Ca3WN4 (space group Pnma)
functional: r²SCAN
volume of the unit cell: 495.4 Å³
number of formula units Z: 4

As1 F5 Sr2 Ti2 (space group Fmm2, orthorhombic)
functional: r2SCAN+U
volume of the unit cell (40 atoms): 695.2 Å³
volume per atom: 17.38 Å³

Fe1 Se4 V4 (space group I4/m, tetragonal)
functional: r²SCAN
remark: doubtful
volume of the unit cell (Z = 2): 304.7 Å³

Cl3 N3 S3 (space group R3m, rhombohedral)
functional: HSE06+D3
volume of the unit cell (hexagonal axes): 584.5 Å³
number of formula units Z: 3

Cu2InGa5P4S4 (space group I-42m)
functional: SOGGA11
volume of the unit cell: 648.1 Å³
number of atoms in the cell: 32
volume per atom: 20.25 Å³

Br1 F3 Fr1 Sb1 (space group P-1, triclinic)
functional: r²SCAN
volume of the unit cell (Z = 2): 311.4 Å³

LaSnGe (space group Cmcm)
functional: r²SCAN
volume of the unit cell (Z = 4): 330.5 Å³

Na1 Np1 O3 (space group Pnma, orthorhombic)
functional: r²SCAN
volume of the unit cell (20 atoms): 280.2 Å³